DFT results

Formula  Space group  Theory  Remark  Total spin moment [μB per formula unit]
CaFeP2O7  P-1  r2SCAN+U  -  0.00
WPN  P63mc  HSE06 hybrid DFT  -  0.00
Ru2BaGe2  Fddd  r2SCAN meta-GGA  -  0.00
ErNiO3  Pnma  r2SCAN meta-GGA  4f moments left out  1.0
Zr4BN  P2/m  r2SCAN meta-GGA  -  0.00
Sr2SBr2  P63mc  r2SCAN meta-GGA  -  0.00
Th3Si2  P4/mbm  revTPSS  -  0.00
PuK2Br4Cl2  C2/m  r2SCAN+U  -  0.00
PrB12  Fm-3m  DFT (PBE)  4f moments left out  0.00
RbBrO3  R3m  r2SCAN+rVV10  -  0.00
AlGaCe3Si4  Amm2  r2SCAN meta-GGA  the magnetic order is undecided  0.95
Cu7La8O19  C2/c  r2SCAN meta-GGA  -  0.00
FeCsF3  C2/c  r2SCAN+U  -  1.33
Fe2S3  P-31c  DFT (PBEsol)  another spin order may be lower  1.63
AlLi2  Immm  r2SCAN meta-GGA  -  0.00
AlCo2FeC  P4/mmm  HSE06 hybrid DFT  other calculations of this phase find no net moment  4.78
Bi2PtZr6  P-62m  r2SCAN meta-GGA  -  0.00
WSi2N4  R3m  r2SCAN meta-GGA  -  0.00
2H-MoSe2  P63/mmc  r2SCAN meta-GGA  -  0.00
Cr2K2O7  C2/c  r2SCAN+U  -  0.00
Al2Ga3As5  Cm  r2SCAN meta-GGA  -  0.00
K2Th3As3S2  I4/mmm  r2SCAN+rVV10  -  0.00
SnFe4Hf  F-43m  r2SCAN meta-GGA  -  9.5
Zn2Ag3Cl10  R-3  r2SCAN+rVV10  -  3.0